{"formula": "1T-NbS2", "xc": "LDA (VWN)", "density of states within about 0.4 eV of the Fermi energy [states/eV per atom]": 0.537}